{"formula": "AsRb3", "sg": "#194", "xc": "HSE06", "theoretical minimum vertical gap between the valence and conduction bands [eV]": 0.56}